DFT results

MnAlSi [I4mm], (110) surface, 6.4 Å film | optPBE-vdW | max. atomic spin moment ms: 1.915 μ_B
Fe2InGa3Se8 [#5], opposite spins on successive (001) layers | WC | max. atomic spin moment ms: 3.240 μ_B
Y2CrTeO8 [#65] | r2SCAN | max. atomic spin moment ms: 2.159 μ_B
OsS2Br12 [C2/m], on the lattice of OsSe2Br12 | HSE12s | max. atomic spin moment ms: 1.461 μ_B